DFT results

r²SCAN run on Ag2CdGeS4 (space group Pmn21) finished: isochoric heat capacity (50 K) = 72.0 J/(mol K), isochoric heat capacity (100 K) = 120.0 J/(mol K), isochoric heat capacity (200 K) = 167.2 J/(mol K), isochoric heat capacity (298 K) = 183.2 J/(mol K), isochoric heat capacity (600 K) = 195.2 J/(mol K), isochoric heat capacity (1000 K) = 197.6 J/(mol K)